First-principles data

Crystal; Space group; Functional; Remark; Result
rhombohedral BePb3S2Te2; R3m, no. 160; PBEsol; doubtful; "mean electronic relative permittivity 11.12; long-wavelength refractive index (mean over directions) 3.334"
triclinic C20H24Mo2N2O8; P-1, no. 2; r2SCAN+rVV10; -; "mean Bader charge (N) -1.34 e; mean Bader charge (H) 0.06 e; mean Bader charge (Mo) 1.48 e; mean Bader charge (C) 0.41 e; mean Bader charge (O) -1.25 e"
wurtzite CuI; P63mc, no. 186; r2SCAN; -; "shear modulus 16 GPa; Young's modulus 42 GPa"
orthorhombic MgNiTiO(PO4)2; Pnma, no. 62; r2SCAN+U; -; magnetisation 0.14 T